BeHgTe2 (Pna21) / r2SCAN+rVV10 and r2SCAN / largest longitudinal piezoelectric stress constant: 0.09 C m⁻² / piezoelectric coefficient d33 maximized over crystal orientation: 1.8 pC/N / largest shear component of the piezoelectric strain tensor: 4.4 pC/N / hydrostatic charge coefficient dh (absolute value): 0.8 pC/N / piezoelectric voltage constant g33 maximized over crystal orientation: 14.7 mV m/N / square of the maximum thickness-mode electromechanical coupling factor: 0.1 %
BiAsTeSe2 (R3m) / r2SCAN+rVV10 and r2SCAN / largest longitudinal piezoelectric stress constant: 0.93 C m⁻² / piezoelectric coefficient d33 maximized over crystal orientation: 30.5 pC/N / largest shear component of the piezoelectric strain tensor: 38.7 pC/N / hydrostatic charge coefficient dh (absolute value): 22.7 pC/N / piezoelectric voltage constant g33 maximized over crystal orientation: 143 mV m/N / square of the maximum thickness-mode electromechanical coupling factor: 11.6 %